Computed values

NbNi5Cu2 (I4/mmm)
functional: r2SCAN
permittivity at 633 nm (ε1): -7.9
permittivity at 633 nm (ε2): 32

Ba4Zn6F19 (I23)
functional: r2SCAN
unscreened plasma energy of free electrons: 1.95 eV
lowest plasmon: 1.27 eV
interband onset: 8.14 eV
width of clear window above plasmon: 6.87 eV
sunlight absorbed by an opaque piece: 81 %
daylight through a 10 nm film: 98 %

Sr6MgZn2 (Immm)
functional: r2SCAN
states at the Fermi level: 0.83 per eV per atom

SrIn2SnN4 (R3m)
functional: r2SCAN
magnetic moment: 0.00 μB per atom

KBiO2 (C2/c)
functional: PBEsol
lowest optical phonon at the zone centre (negative if imaginary): 64.17 cm⁻¹
mean lattice thermal conductivity at 300 K: 2.156 W/(m K)
mean lattice thermal conductivity at 300 K with a single isotope of each element: 2.159 W/(m K)

LaSc3S4 (Pm-3m), -1.5% biaxial strain in the (001) plane
functional: PBEsol
volume: 18.9 Å³ per atom

FePt2Cd (P4/mmm)
functional: PBEsol+DMFT
computed band gap: 0.00 eV

stannite Cu2ZnGeS4 (I-42m), Ga substituting for Cu, 1 in 10
functional: HSE06
remark: doubtful: it includes the strain energy of another functional's geometry
substitution energy: 2.28 eV

Pd2As2O7 (C2/m)
functional: HSE06
computed band gap: 2.64 eV

amorphous Ge–Sb–Se–S (10 at.% Ge, 28 at.% Sb, 42 at.% Se and 20 at.% S)
functional: r2SCAN+rVV10
remark: a learned potential made the glass
electronic dielectric constant: 7.86
static dielectric constant: 19.7

Ba2GeO4 (dibarium germanate) (P21/c), (0 1 1) facet, terminated by 2 O, with Ba beneath, from the bulk band edges
functional: r2SCAN
surface electron affinity: 0.35 eV

alpha-V4As3
functional: r2SCAN
formation energy: -0.61 eV per atom

Sr2PtCu (P21/m)
functional: r2SCAN
mean Bader charge (Sr): 1.30 e
mean Bader charge (Pt): -1.78 e
mean Bader charge (Cu): -0.81 e

MoCoB (Pnma)
functional: r2SCAN+SOC
remark: The undoped crystal's own electrons and holes change the coefficient by 10 μV/K or more up to 10²¹ per cm³ at 300 K, up to 10²¹ at 600 K and up to 10²¹ at 900 K, and the second set's often at heavier doping and lower temperature too. Those values hang on the overlap, and on giving electrons and holes the same relaxation time. r2SCAN can close a real gap. HSE06 gives these bands no gap
undoped conductivity over relaxation time (c, 300 K): 64 ×10¹⁸ per Ω m s
undoped conductivity over relaxation time (c, 600 K): 70 ×10¹⁸ per Ω m s
undoped conductivity over relaxation time (c, 900 K): 78 ×10¹⁸ per Ω m s

Hf3MnB7 (Cmcm)
functional: r2SCAN
plasma frequency: 3.17 eV
rms Fermi velocity: 4.37 ×10⁵ m/s
resistivity times mean free path: 22.7 ×10⁻¹⁶ Ω m²
lowest plasma frequency: 2.86 eV
highest plasma frequency: 3.52 eV
resistivity times mean free path along best axis: 19.2 ×10⁻¹⁶ Ω m²

Ta2W2S7Te (P3m1), Nb substituting for W (next to 3 S and 3 Te), 1 in 8
functional: HSE06+D3(BJ)
remark: doubtful: it includes the strain energy of another functional's geometry
substitution energy: -0.84 eV

Ba5Nb4O15 (P-3m1)
functional: r2SCANh
computed band gap: 4.05 eV
measured: band gap = 3.85 eV (layered perovskite)

V2PtSi2 (P4/mbm), Hf substituting for V, 1 in 12
functional: vdW-DF-cx
remark: doubtful: it includes the strain energy of another functional's geometry
substitution energy: -0.77 eV

Sc2Ni6B (Fm-3m), uniaxial strain ε = +1.6% along [110]
functional: PET-OMat-S (machine-learned potential)
volume: 12.1 Å³ per atom

Rb2AgAlI6 (Fm-3m)
functional: SevenNet-l3i5 (machine-learned potential)
remark: without LO-TO splitting
highest zone-center phonon: 171 cm⁻¹

post-perovskite magnesium metagermanate
functional: r2SCAN
onset of strong absorption (10 per μm): 5.219 eV
reflectance at 589 nm: 9.949 %
refractive index at 589 nm: 1.921
extinction coefficient at 589 nm: 0.000
refractive index at 193 nm: 2.184
extinction coefficient at 193 nm: 0.243
measured: MgGeO3 (phase not stated): refractive index = 1.741 (at 589 nm, least principal value)

PN4H8Cl (Pbcn)
functional: r2SCAN+rVV10
electrons per atom (filled shells, P 3p): 1.5
band centre from the valence band top (filled shells, P 3p): -5.93 eV
electrons per atom (filled shells, N 2p): 4.4
band centre from the valence band top (filled shells, N 2p): -4.18 eV
electrons per atom (filled shells, H 1s): 0.5
band centre from the valence band top (filled shells, H 1s): -6.49 eV

NdPaSe4 (C2/m)
functional: r2SCAN+rVV10
remark: 4f levels left out
energy above hull: 62 meV/atom
density: 6.09 g/cm³

(1 1 0) caesium silver antimony chloride double perovskite surface (Fm-3m), terminated by a half-occupied layer of Cl, with Cs2AgSbCl2 beneath, from the bulk band edges
functional: HSE06
surface electron affinity: 3.59 eV